{"compound": "Ba3O2(PO4)", "space_group": "Cm, no. 8", "method": "r2SCAN", "mean Bader effective charge QB of Ba [e]": 1.61, "mean Bader effective charge QB of P [e]": 3.83, "mean Bader effective charge QB of O [e]": -1.44}
{"compound": "Ag2HgSiTeSe3", "space_group": "Cm, no. 8", "method": "r²SCAN+rVV10", "mean Bader effective charge QB of Ag [e]": 0.29, "mean Bader effective charge QB of Hg [e]": 0.37, "mean Bader effective charge QB of Si [e]": 1.88, "mean Bader effective charge QB of Te [e]": -0.31, "mean Bader effective charge QB of Se [e]": -0.84}